First-principles data

TiSnS$_{4}$ (P2/m), two-dimensional structure, number of layers: 2 / PBE+D3(BJ) / cleavage energy 0.4 J/m²
rh-In$_{2}$O$_{3}$, strained +4.5% in shear between [1-100] and [0001] / r2SCAN+D3(BJ) / static permittivity 12
InAl$_{2}$P$_{3}$ (Imm2) / GW (G₀W₀@PBEsol) / computed band gap 2.2 eV
Pd5Tl3Se2 (I4/mmm) / r2SCAN / phonon-limited resistivity at 300 K along the best direction 37.53 μΩ cm / ratio of the highest to the lowest resistivity by direction 19.44 / phonon-limited resistivity at 77 K by Ziman's formula in r2SCAN 11.11 μΩ cm / rise of the phonon-limited resistivity with temperature at 300 K in r2SCAN 0.346 % per K / Drude lifetime of the electrons at 300 K in r2SCAN 11.9 fs / plasma energy in r2SCAN 2.74 eV
SrGaSiH (P3m1) / PBEsol / energy of formation -0.5 eV per atom
Bi$_{2}$Te$_{2}$S, two-dimensional structure, 2L, θ = 180°, Te atop S / PET-MAD-S 1.6+D3(BJ) (machine-learned potential) / binding energy of the two layers 0.315 J/m²
HgF2 (Fm-3m), at 6 GPa / GW (G₀W₀@PBE) / computed smallest direct gap 2.606 eV
OsS2 (P42/mnm) / optB88-vdW / computed band gap 0.0 eV [experiment: OsS2 (Pa-3): optical gap = 2.0 eV (300 K, direct)]
Fe3(PO4)2·8H2O (C2/m) / r2SCAN+U+rVV10 / density 2.79 g/cm³ / energy above competing phases -2 meV/atom [experiment: density = 2.696 g/cm³ (vivianite, calculated from X-ray cell)]
Cl|Si2Ge2|CN at +1% strain with 6×10¹² electrons per cm² / LDA (rigid bands) / Stark shift of the gap -123 meV
GaMoO$_{4}$ (C2/m), start: r²SCAN / GW (G₀W₀@r2SCAN) / computed band gap 1.9 eV
Sr2CoTeO6 (P21/c) / r2SCAN / volume 13 Å³ per atom